Computed values

Ni7SnSb2 (I4/mmm)
functional: DFT (r2SCAN)
partial DOS of Ni 3d states at EF per eV and Ni atom: 0.29
partial DOS of Sn 5s states at EF per eV and Sn atom: 0.028
partial DOS of Sn 5p states at EF per eV and Sn atom: 0.22
partial DOS of Sb 5s states at EF per eV and Sb atom: 0.018
partial DOS of Sb 5p states at EF per eV and Sb atom: 0.27

Pd3AuBi2Sb6 (R-3)
functional: DFT (r2SCAN)
partial DOS of Pd 4d states at EF per eV and Pd atom: 0.18
partial DOS of Au 5d states at EF per eV and Au atom: 0.12
partial DOS of Bi 6s states at EF per eV and Bi atom: 0.037
partial DOS of Bi 6p states at EF per eV and Bi atom: 0.37
partial DOS of Sb 5s states at EF per eV and Sb atom: 0.054
partial DOS of Sb 5p states at EF per eV and Sb atom: 0.33

Ba2MgAl2 (C2/m)
functional: DFT (r2SCAN)
partial DOS of Ba 5d states at EF per eV and Ba atom: 0.76
partial DOS of Al 3p states at EF per eV and Al atom: 0.76

Au2GaSn8 (C2/m)
functional: DFT (r2SCAN)
partial DOS of Au 5d states at EF per eV and Au atom: 0.090
partial DOS of Ga 4s states at EF per eV and Ga atom: 0.077
partial DOS of Ga 4p states at EF per eV and Ga atom: 0.19
partial DOS of Sn 5s states at EF per eV and Sn atom: 0.079
partial DOS of Sn 5p states at EF per eV and Sn atom: 0.38

B2 thorium monoselenide
functional: DFT (r2SCAN)
partial DOS of Th 6d states at EF per eV and Th atom: 0.45
partial DOS of Th 5f states at EF per eV and Th atom: 0.27
partial DOS of Se 4p states at EF per eV and Se atom: 0.015

Ba3Pd2Bi3 (Cmcm)
functional: r2SCAN+rVV10
partial DOS of Ba 5d states at EF per eV and Ba atom: 0.24
partial DOS of Pd 4d states at EF per eV and Pd atom: 0.28
partial DOS of Bi 6s states at EF per eV and Bi atom: 0.020
partial DOS of Bi 6p states at EF per eV and Bi atom: 0.44

Cs2CrBr6 (Fm-3m)
functional: r2SCAN+U+rVV10
partial DOS of Cr 3d states at EF per eV and Cr atom: 0.16
partial DOS of Br 4p states at EF per eV and Br atom: 1.53

LaPd4Cu (Cmmm)
functional: DFT (r2SCAN)
partial DOS of La 5d states at EF per eV and La atom: 0.28
partial DOS of La 4f states at EF per eV and La atom: 0.032
partial DOS of Pd 4d states at EF per eV and Pd atom: 0.34
partial DOS of Cu 3d states at EF per eV and Cu atom: 0.11

BaNi2In3 (Cmcm)
functional: DFT (r2SCAN)
partial DOS of Ba 5d states at EF per eV and Ba atom: 0.67
partial DOS of Ni 3d states at EF per eV and Ni atom: 0.75
partial DOS of In 5s states at EF per eV and In atom: 0.029
partial DOS of In 5p states at EF per eV and In atom: 0.41

Zr3TaRu4 (R-3m)
functional: DFT (r2SCAN)
partial DOS of Zr 4d states at EF per eV and Zr atom: 0.30
partial DOS of Ta 5d states at EF per eV and Ta atom: 0.52
partial DOS of Ru 4d states at EF per eV and Ru atom: 0.52

La2Ni4GaSn3 (P-4m2)
functional: DFT (r2SCAN)
partial DOS of La 5d states at EF per eV and La atom: 0.85
partial DOS of La 4f states at EF per eV and La atom: 0.084
partial DOS of Ni 3d states at EF per eV and Ni atom: 0.67
partial DOS of Ga 4s states at EF per eV and Ga atom: 0.034
partial DOS of Ga 4p states at EF per eV and Ga atom: 0.50
partial DOS of Sn 5s states at EF per eV and Sn atom: 0.032

Sr2Pd4SnSb3 (P-4m2)
functional: DFT (r2SCAN)
partial DOS of Sr 4d states at EF per eV and Sr atom: 0.38
partial DOS of Pd 4d states at EF per eV and Pd atom: 0.32
partial DOS of Sn 5s states at EF per eV and Sn atom: 0.14
partial DOS of Sn 5p states at EF per eV and Sn atom: 0.39
partial DOS of Sb 5s states at EF per eV and Sb atom: 0.053
partial DOS of Sb 5p states at EF per eV and Sb atom: 0.56

Cu10Ge3 (P63)
functional: DFT (r2SCAN)
partial DOS of Cu 3d states at EF per eV and Cu atom: 0.081
partial DOS of Ge 4s states at EF per eV and Ge atom: 0.065
partial DOS of Ge 4p states at EF per eV and Ge atom: 0.35

YCo2GaC (Cmcm)
functional: DFT (r2SCAN)
partial DOS of Y 4d states at EF per eV and Y atom: 0.39
partial DOS of Co 3d states at EF per eV and Co atom: 0.82
partial DOS of Ga 4s states at EF per eV and Ga atom: 0.029
partial DOS of Ga 4p states at EF per eV and Ga atom: 0.24
partial DOS of C 2p states at EF per eV and C atom: 0.24

Pt6Cu5In (P2/m)
functional: DFT (r2SCAN)
partial DOS of Pt 5d states at EF per eV and Pt atom: 0.40
partial DOS of Cu 3d states at EF per eV and Cu atom: 0.24
partial DOS of In 5s states at EF per eV and In atom: 0.089
partial DOS of In 5p states at EF per eV and In atom: 0.20

YMgSn (P-62m)
functional: DFT (r2SCAN)
partial DOS of Y 4d states at EF per eV and Y atom: 0.92
partial DOS of Sn 5s states at EF per eV and Sn atom: 0.013
partial DOS of Sn 5p states at EF per eV and Sn atom: 0.13